Simulation summary

We ran HSE06 + spin-orbit coupling on BaNiC₂ (Amm2) and found that its σ/τ (undoped, 600 K) is 0.0051 ×10¹⁸ per Ω m s and its σ/τ (undoped, 900 K) is 0.12 ×10¹⁸ per Ω m s.

We ran r2SCAN on Sr₂Pt₂Zn₃ (C2/m) and found that its atomic volume is 21.7 A^3/atom.